- monoclinic Zn3PbTeSSe2 (Cm): HSE (remark: doubtful: the cell and its end members may not have kept one structure) mixing enthalpy with respect to Cmm2 PbZn3S2Se2 and Cmm2 PbZn3Te2Se2 -7.677 meV atom⁻¹